Computed values

Formula	Symmetry	Case	Functional	Result
LaYAl2O6	Pmn2_1, #31	-	r²SCAN	energy of formation -3.60 eV per atom
RbNaIn2Te4	I422	temperature: 300, doping: 20	r²SCAN	complexity factor with 10²⁰ electrons per cm³ at 300 K 1.0; ratio of the best axis's peak power factor with electrons at 300 K to the worst axis's at that doping 1.3; complexity factor with 10²⁰ holes per cm³ at 300 K 2.5; ratio of the best axis's peak power factor with holes at 300 K to the worst axis's at that doping 1.3